Task: estimate the r2SCAN+rVV10 result for Ba2CuTe2F2 (P-4m2).
Answer: mean Bader charge on barium atoms 1.55 e, mean Bader charge on copper atoms 0.16 e, mean Bader charge on tellurium atoms -0.77 e and mean Bader charge on fluorine atoms -0.86 e

Task: estimate the r2SCAN+U result for Sr3Cr(BO3)3 (R-3).
Answer: mean Bader charge on strontium atoms 1.65 e, mean Bader charge on chromium atoms 1.92 e, mean Bader charge on boron atoms 2.40 e and mean Bader charge on oxygen atoms -1.56 e

Q: What does r2SCAN meta-GGA give for Cl2F4Rb2Tc (C2/m)?
A: The mean Bader charge on rubidium atoms is 0.90 e, the mean Bader charge on technetium atoms is 2.21 e, the mean Bader charge on chlorine atoms is -0.61 e and the mean Bader charge on fluorine atoms is -0.70 e.

Task: estimate the r2SCAN meta-GGA result for Al4AuZn (P4/mmm).
Answer: mean Bader charge on gold atoms -3.84 e, mean Bader charge on zinc atoms -2.51 e and mean Bader charge on aluminum atoms 1.59 e

Task: estimate the r2SCAN meta-GGA result for LaPt2Ag2 (I4/mmm).
Answer: mean Bader charge on lanthanum atoms 1.72 e, mean Bader charge on platinum atoms -0.89 e and mean Bader charge on silver atoms 0.03 e

Task: estimate the r2SCAN meta-GGA result for BaLaRh4 (F-43m).
Answer: mean Bader charge on barium atoms 1.04 e, mean Bader charge on lanthanum atoms 1.44 e and mean Bader charge on rhodium atoms -0.62 e

Q: What does r2SCAN+rVV10 give for Cs2Cu2HgCl6 (C2/m)?
A: The mean Bader charge on cesium atoms is 0.88 e, the mean Bader charge on copper atoms is 0.61 e, the mean Bader charge on mercury atoms is 0.89 e and the mean Bader charge on chlorine atoms is -0.65 e.

Task: estimate the r2SCAN meta-GGA result for NbRuTaV (F-43m).
Answer: mean Bader charge on tantalum atoms 0.56 e, mean Bader charge on niobium atoms 0.72 e, mean Bader charge on vanadium atoms 0.36 e and mean Bader charge on ruthenium atoms -1.64 e

Q: What does r2SCAN meta-GGA give for Ca2MgF6 (P42/mnm)?
A: The mean Bader charge on calcium atoms is 1.68 e, the mean Bader charge on magnesium atoms is 1.80 e and the mean Bader charge on fluorine atoms is -0.86 e.

Q: What does r2SCAN meta-GGA give for Ca2F7Ga (Pnma)?
A: The mean Bader charge on calcium atoms is 1.71 e, the mean Bader charge on gallium atoms is 2.21 e and the mean Bader charge on fluorine atoms is -0.80 e.

Task: estimate the r2SCAN meta-GGA result for Ca2CuP (P2_1/m).
Answer: mean Bader charge on calcium atoms 1.36 e, mean Bader charge on copper atoms -0.96 e and mean Bader charge on phosphorus atoms -1.75 e

Q: What does r2SCAN meta-GGA give for Ga3RhSc8 (P6_3mc)?
A: The mean Bader charge on scandium atoms is 1.34 e, the mean Bader charge on rhodium atoms is -3.40 e and the mean Bader charge on gallium atoms is -2.43 e.

Task: estimate the r2SCAN+rVV10 result for Au3Sb2Sr (P-1).
Answer: mean Bader charge on strontium atoms 1.45 e, mean Bader charge on gold atoms -0.53 e and mean Bader charge on antimony atoms 0.07 e

Task: estimate the r2SCAN meta-GGA result for Y3MnGaS7 (P63).
Answer: mean Bader charge on yttrium atoms 2.06 e, mean Bader charge on manganese atoms 1.20 e, mean Bader charge on gallium atoms 1.33 e and mean Bader charge on sulfur atoms -1.24 e

Q: What does r2SCAN meta-GGA give for PtSi3Y2 (Fmmm)?
A: The mean Bader charge on yttrium atoms is 1.75 e, the mean Bader charge on platinum atoms is -2.27 e and the mean Bader charge on silicon atoms is -0.41 e.

Q: What does r2SCAN meta-GGA give for Ca2GeSi2 (C2/m)?
A: The mean Bader charge on calcium atoms is 1.35 e, the mean Bader charge on germanium atoms is -0.92 e and the mean Bader charge on silicon atoms is -0.89 e.

Q: What does r2SCAN meta-GGA give for Ag5Sr2Zn5 (Pmmm)?
A: The mean Bader charge on strontium atoms is 1.38 e, the mean Bader charge on silver atoms is -0.49 e and the mean Bader charge on zinc atoms is -0.07 e.

Q: What does r2SCAN meta-GGA give for AlSiY2 (Pmc2_1)?
A: The mean Bader charge on yttrium atoms is 1.50 e, the mean Bader charge on aluminum atoms is -0.50 e and the mean Bader charge on silicon atoms is -2.49 e.

Task: estimate the r2SCAN+U result for F6HfMn (Fm-3m).
Answer: mean Bader charge on manganese atoms 1.71 e, mean Bader charge on hafnium atoms 2.94 e and mean Bader charge on fluorine atoms -0.77 e

Q: What does r2SCAN+rVV10 give for Cm2SeCl4 (C2/c)?
A: The average Bader charge of Cm is 1.99 e, the mean Bader charge on selenium atoms is -1.10 e and the mean Bader charge on chlorine atoms is -0.72 e.

Task: estimate the r2SCAN meta-GGA result for IrRh2Ta3 (P4/mmm).
Answer: mean Bader charge on tantalum atoms 1.15 e, mean Bader charge on rhodium atoms -1.08 e and mean Bader charge on iridium atoms -1.30 e

Task: estimate the r2SCAN meta-GGA result for Co3Ga2Sr (P6/mmm).
Answer: mean Bader charge on strontium atoms 1.30 e, mean Bader charge on cobalt atoms -0.32 e and mean Bader charge on gallium atoms -0.17 e

Q: What does r2SCAN+rVV10 give for GeIn4MgSe8 (R3m)?
A: The mean Bader charge on magnesium atoms is 1.65 e, the mean Bader charge on indium atoms is 1.24 e, the mean Bader charge on germanium atoms is 0.80 e and the mean Bader charge on selenium atoms is -0.93 e.

Task: estimate the r2SCAN meta-GGA result for MgZnGa2 (Pnma).
Answer: mean Bader charge on magnesium atoms 1.56 e, mean Bader charge on zinc atoms -0.31 e and mean Bader charge on gallium atoms -0.63 e